Q: What does r2SCAN meta-GGA give for Mo₄P₃Se (P6̄m2)?
A: The volume of the conventional unit cell is 119.8 Å³ and the number of formula units Z is 1.

Q: What does MACE-MPA-0 (machine-learned potential) give for La3Pb (Pm-3m)?
A: The volume of the conventional unit cell is 130.7 Å³ and the number of atoms in the cell is 4.

Q: What does SevenNet-0 (machine-learned potential) give for ScTaO4 (C2/c)?
A: The volume of the conventional unit cell is 274.4 Å³ and the number of atoms in the cell is 24.

Task: estimate the GGA-PBEsol result for Zr₂TaNbO₈F₂ (P2).
Answer: conventional cell volume 184.3 Å³ and number of formula units Z 1

Q: What does GGA-PBE give for HfZrN₂ (Pmmn)?
A: The unit cell volume is 95.65 Å³ and the number of atoms in the cell is 8.

Task: estimate the r2SCAN+U result for LuCuO3 (P6122).
Answer: cell volume V 356.1 Å³ and number of atoms in the cell 30

Q: What does r2SCAN meta-GGA give for WFe (Cmmm)?
A: The volume of the conventional unit cell is 55.44 Å³, the number of atoms in the cell is 4 and the volume per atom is 13.86 Å³.

Q: What does PET-OMat-S (machine-learned potential) give for RuCoNi₃Ag₃ (P1)?
A: The unit-cell volume (8 atoms) is 110.4 Å³.